Computed values

| crystal | symmetry | case | functional | remark | result |
|---|---|---|---|---|---|
| CdHgZn2Se4 | Cm | +1% uniaxial strain along [100] | Stillinger-Weber (force field) | - | lowest zone-centre optic mode frequency (negative when imaginary) 60.12 cm-1 |
| Hg7Cu | Fmmm | - | WC | doubtful: it relaxed to a cell whose proportions differ from the given one's by over 8% | lowest zone-centre optic mode frequency (negative when imaginary) 43.52 cm-1 |
| Sn3Si2Ge | Imm2 | -1% (001) biaxial strain | PET-OMat-S+D3(BJ) (machine-learned potential) | - | lowest zone-centre optic mode frequency (negative when imaginary) 56.55 cm-1 |
| V5Ga | Cmmm | constrained to the V5Si lattice | HSE | - | lowest zone-centre optic mode frequency (negative when imaginary) 144.4 cm-1 |
| Mg3HgS4 | Cmmm | - | HISS | - | lowest zone-centre optic mode frequency (negative when imaginary) 61.79 cm-1 |
| purple plague (AuAl2) | Fm-3m | +1.2% biaxial strain in the (001) plane | HSE | - | lowest zone-centre optic mode frequency (negative when imaginary) 222.0 cm-1 |
| InGa5P5Sb | P3m1 | - | GFN1-xTB (tight binding) | - | lowest zone-centre optic mode frequency (negative when imaginary) 29.04 cm-1 |
| Sn4SiS4Se6 | P3m1 | - | rVV10 | - | lowest zone-centre optic mode frequency (negative when imaginary) 13.83 cm-1 |
| Ag2SnTe3 | Cmc21 | - | PET-OMat-S (machine-learned potential) | - | lowest zone-centre optic mode frequency (negative when imaginary) 19.15 cm-1; directionally averaged lattice thermal conductivity κ_L at 300 K 0.911 W/m-K; lattice thermal conductivity (κ_xx + κ_yy + κ_zz)/3 at 300 K with one isotope per element 0.913 W/m-K |
| α′-Ag3In | - | -1% uniaxial deformation along [111] | HSE | doubtful: the k-mesh, or the interpolation on it, may be too coarse | lowest zone-centre optic mode frequency (negative when imaginary) 91.87 cm-1 |
| In5Sb3As2 | C2 | - | PET-OMAD-S (machine-learned potential) | - | lowest zone-centre optic mode frequency (negative when imaginary) 48.26 cm-1 |
| Cd2Al2Se3Te2 | P-3m1 | constrained to the Mg2Al2Se3Te2 lattice | rVV10 | - | lowest zone-centre optic mode frequency (negative when imaginary) 28.08 cm-1 |
| HgZn5S5Se | P3m1 | - | PET-MAD-S 1.6 (machine-learned potential) | - | lowest zone-centre optic mode frequency (negative when imaginary) 25.65 cm-1; directionally averaged lattice thermal conductivity κ_L at 300 K 3.246 W/m-K; basal-plane (⊥ c) lattice thermal conductivity at T = 300 K 4.173 W/m-K; c-axis component of the lattice thermal conductivity tensor at 300 K 1.393 W/m-K; lattice thermal conductivity (κ_xx + κ_yy + κ_zz)/3 at 300 K with one isotope per element 3.354 W/m-K |
| ScAg3As2O8 | C2/m | under 8 GPa | r²SCAN | - | lowest zone-centre optic mode frequency (negative when imaginary) -63.06 cm-1 |
| Al4As3Sb | Pmm2 | - | r²SCAN | - | lowest zone-centre optic mode frequency (negative when imaginary) 73.42 cm-1; directionally averaged lattice thermal conductivity κ_L at 300 K 51.27 W/m-K; lattice thermal conductivity (κ_xx + κ_yy + κ_zz)/3 at 300 K with one isotope per element 52.14 W/m-K |
| Fe2CoGe | P4/mmm | - | BEEF-vdW | - | lowest zone-centre optic mode frequency (negative when imaginary) 151.0 cm-1 |
| PdSnS2 | R-3m | - | WC | - | lowest zone-centre optic mode frequency (negative when imaginary) 101.4 cm-1 |
| Na3TeF | Pm-3m | -1.6% (001) biaxial strain | HSE12+SOC | - | lowest zone-centre optic mode frequency (negative when imaginary) 111.2 cm-1 |
| InGaPAs | P3m1 | - | r²SCAN | - | lowest zone-centre optic mode frequency (negative when imaginary) 56.89 cm-1 |
| Ba2Pt6Si | C2/m | - | GGA-PBEsol | - | lowest zone-centre optic mode frequency (negative when imaginary) 57.24 cm-1 |
| Cs2Mg2AsSb | P4mm | - | N12 | - | lowest zone-centre optic mode frequency (negative when imaginary) 52.85 cm-1 |
| Pd2InHf | P4/mmm | constrained to the Pd2InAl lattice | GGA-PBEsol | - | lowest zone-centre optic mode frequency (negative when imaginary) 121.0 cm-1 |
| Cu4ZnAl | C2/m | - | HSE | - | lowest zone-centre optic mode frequency (negative when imaginary) 112.0 cm-1 |
| B3AlP3As | Amm2 | under 3 GPa | HSE | - | lowest zone-centre optic mode frequency (negative when imaginary) 66.39 cm-1 |